First-principles data

* monoclinic Mo₄Rh₃Ir₂ (space group C2/m): DFT-r2SCAN E_hull 74 meV atom⁻¹, E_coh 6.10 eV per atom, DOS(EF) 0.67 per eV per atom, γ_bare 14.22 mJ/(mol K²), density 13.65 g/cm³, formation enthalpy with spin-orbit coupling -0.207 eV per atom